LuB4 (P4/mbm) by r2SCAN -> bulk elastic modulus 187 GPa
Nb2V5W4 (P-1) by r2SCAN -> Re ε_r at 633 nm wavelength -1.3, ε″(633 nm) 25